potassium gadolinium sulfide KGdS2 (space group R-3m), absolute temperature 300 K by r2SCAN+rVV10 => median speed (heat carriers along the worst direction) 1.6 km/s, median lifetime (heat carriers along the worst direction) 30 ps
Ba3P4O13 (space group P-1), at 300 K by r²SCAN => median speed (heat carriers) 1.9 km/s
ErBi2O4Br (space group P4/mmm), absolute temperature 600 K by r²SCAN => median speed (heat carriers along the best direction) 2.0 km/s, median lifetime (heat carriers along the best direction) 6.1 ps
nickel vanadium oxide NiVO4 (space group C2/m), absolute temperature 300 K by r2SCAN+U => median speed (heat carriers along the worst direction) 2.1 km/s, median lifetime (heat carriers along the worst direction) 13 ps
BiScO4 (space group Cmmm), at 600 K by r²SCAN => median speed (heat carriers along the worst direction) 2.3 km/s, median lifetime (heat carriers along the worst direction) 7.2 ps
AlPSe (space group C2/m), absolute temperature 300 K by r2SCAN+rVV10 => median speed (heat carriers along the best direction) 2.5 km/s, median lifetime (heat carriers along the best direction) 13 ps
BeO (space group P63/m), at 600 K by r²SCAN => median speed (heat carriers along the worst direction) 4.8 km/s, median lifetime (heat carriers along the worst direction) 10 ps
rubidium lanthanum oxide RbLaO2 (space group R-3m), absolute temperature 600 K by r²SCAN => median speed (heat carriers along the best direction) 2.0 km/s, median lifetime (heat carriers along the best direction) 2.0 ps